Calculated properties

## AlNi₂Nb (space group P4/mmm, tetragonal), on the lattice of NbPd2Al
DFT (PBEsol) results
density of states within about 0.2 eV of the Fermi level: 0.871 states/eV per atom
mean Fermi velocity: 3.659 10⁵ m/s
shear modulus (Hill average): 51.93 GPa
Young's modulus (Hill average): 130.5 GPa
elastic constant C11: 163.8 GPa
elastic constant C12: 52.35 GPa

## inverse spinel Ga₂MgO₄ (space group P4₁22, tetragonal), oxygen self-interstitial
HSE06 hybrid DFT results
remark: further charges may be stable
transition level above valence band (+1/0): 1.39 eV
transition level below conduction band (+1/0): 3.37 eV
transition level above valence band (0/-2): 4.06 eV
transition level below conduction band (0/-2): 0.69 eV

## C₁₇H₁₀BrNO₄ (space group P2₁, monoclinic)
r²SCAN+rVV10 results
mean Bader basin volume (C): 9.9 Å³
mean Bader basin volume (H): 6.2 Å³
mean Bader basin volume (O): 17.7 Å³
mean Bader basin volume (N): 6.6 Å³
mean Bader basin volume (Br): 38.6 Å³

## AuWTa₂ (space group Ama2, orthorhombic)
HSE12 results
calculated band gap: 0.0 eV

## La₄CTe (space group C2/c, monoclinic)
r2SCAN meta-GGA results
resistivity times mean free path along worst axis: 48.8 ×10⁻¹⁶ Ω m²
spin polarisation of current: -2 %

## 6H-ZnSe (space group P63mc)
r2SCAN meta-GGA results
mean phonon frequency (Zn): 146 cm-1
mean phonon frequency (Se): 162 cm-1

## Ba3AlSn2O9 (space group P-3m1)
r2SCAN meta-GGA results
states at Fermi level with spin-orbit coupling: 0.41 per eV per atom

## NaMg₄As₃O₁₂ (space group I4̄2d, tetragonal)
r2SCAN meta-GGA results
energy above hull: 0.0 meV/atom
cohesive energy: 4.75 eV/atom
density: 4.01 g/cm³

## Zr₃GeO₈ (space group P4̄3m, cubic)
r2SCAN meta-GGA results
remark: without LO-TO splitting
highest zone-center phonon frequency: 755 cm-1

## KGdSe₂O₈ (space group P3̄m1, trigonal)
r²SCAN + spin-orbit coupling results
spin magnetisation: 0.38 T

## ThAuRbTe₃ (space group Cmcm, orthorhombic)
r²SCAN+rVV10 results
mean Bader basin volume (Rb): 28.3 Å³
mean Bader basin volume (Au): 26.7 Å³
mean Bader basin volume (Th): 23.2 Å³
mean Bader basin volume (Te): 42.6 Å³

## Lu2CCl2 (space group R-3m)
r²SCAN+rVV10 results
electron density of states mass: 2.8 m_e
effective density of conduction states at 300 K: 1.2e+20 per cm³
distance to the next conduction band: 3.44 eV
hole mass: 2.4 m_e
hole density of states mass: 4.8 m_e
effective density of valence states at 300 K: 2.7e+20 per cm³

## NpLiCsCl₆ (space group P3̄1c, trigonal)
r²SCAN+rVV10 results
distance to the next valence band of its spin: 0.00 eV
distance to the valence top of the other spin: 1.15 eV

## Zn₂AgIr (space group P4/mmm, tetragonal), 193Ir Mössbauer effect
r2SCAN meta-GGA results
isomer shift against Ir metal (Ir): -1.07 mm/s

## HfY₃Li₃S₈ (space group R3̄m, rhombohedral)
r2SCAN meta-GGA results
energy above hull: 0.0 meV/atom
cohesive energy: 5.20 eV/atom
density: 3.75 g/cm³
formation energy with spin-orbit coupling: -2.064 eV/atom

## Ge, Sn migration by the interstitial mechanism, diamond-cubic, charge +2
RPA+ on r²SCAN's orbitals results
migration barrier (in all three dimensions): 1.19 eV